NiPt₃B₂ (space group C2/m, monoclinic) by DFT-r2SCAN -> unit-cell volume (Z = 4) 290.2 Å³
Rb2InMnP2 (space group Cmce) by DFT-PBE -> unit-cell volume (Z = 8) 1659 Å³, volume per atom 34.56 Å³
K₂Cu₂SeTe (space group P6̄m2, hexagonal) by DFT-r2SCAN -> unit-cell volume 158.7 Å³, number of atoms in the cell 6, volume per atom 26.45 Å³
NbRhCu₄ (space group F4̄3m, cubic) by DFT (LDA) -> unit-cell volume (Z = 4) 292.5 Å³
α-cesium chloride by DFT-r2SCAN -> unit-cell volume 70.92 Å³, number of formula units Z 1
HfPtGe (space group Pnma) by MACE-MPA-0 (machine-learned potential) -> unit-cell volume 204.3 Å³, number of atoms in the cell 12
Ca3RuCu2 (space group P21/m) by DFT-r2SCAN -> unit-cell volume (24 atoms) 596.9 Å³
bismuth oxyselenide (Bi₂O₂Se) (space group I4/mmm, tetragonal) by DFT-r2SCAN -> unit-cell volume 186.1 Å³, number of formula units Z 2, volume per atom 18.61 Å³
A7 phosphorus by PBE+D3(BJ) -> unit-cell volume (hexagonal axes) 89.50 Å³, number of atoms in the cell 6
PdCuPSeS (space group Cmc21) by BEEF-vdW -> unit-cell volume 372.5 Å³, number of atoms in the cell 20
LuSc(BO₃)₂ (space group P2/c, monoclinic) by DFT-r2SCAN -> unit-cell volume 213.0 Å³, number of atoms in the cell 20
MgScRhPt (space group F4̄3m, cubic) by WC -> unit-cell volume (16 atoms) 252.9 Å³, volume per atom 15.80 Å³
Ag₂Si (space group P4/nmm, tetragonal) by DFT (LDA) -> unit-cell volume 97.68 Å³, number of formula units Z 2, volume per atom 16.28 Å³
SrNiYTaO₆ (space group F4̄3m, cubic) by SCAN+rVV10 -> unit-cell volume 481.4 Å³, number of formula units Z 4
TaTi3Si4 (space group Pm) by DFT-r2SCAN -> unit-cell volume (8 atoms) 118.3 Å³
Ti2Sn2S7Se (space group P3m1) by PET-OMat-S+D3(BJ) (machine-learned potential) -> unit-cell volume 253.6 Å³, number of formula units Z 1
L12 PdCu₃ (space group Pm3̄m, cubic) by EAM (force field) -> unit-cell volume 50.67 Å³, number of atoms in the cell 4, volume per atom 12.67 Å³
Sc2BiSbSe6 (space group Cm) by r²SCAN+D3(BJ) -> unit-cell volume 517.3 Å³, number of atoms in the cell 20
orthorhombic iron disilicide by DFT-r2SCAN -> unit-cell volume (48 atoms) 586.4 Å³, volume per atom 12.22 Å³
InAl2N3 (space group Pm) by DFT-PBE -> unit-cell volume 147.3 Å³, number of atoms in the cell 12
γ-copper(I) iodide (space group F4̄3m, cubic) by DFT-PBE -> unit-cell volume (Z = 4) 228.0 Å³, volume per atom 28.50 Å³
RuNiAl₂ (space group P4/mmm, tetragonal) by PET-MAD-S 1.6 (machine-learned potential) -> unit-cell volume 50.42 Å³, number of atoms in the cell 4
Sc₂Cr₄Ge₅ (space group Ibam, orthorhombic) by DFT-r2SCAN -> unit-cell volume 697.8 Å³, number of atoms in the cell 44
Sc₃As₂Te (space group P3̄m1, trigonal) by LAK -> unit-cell volume (6 atoms) 137.2 Å³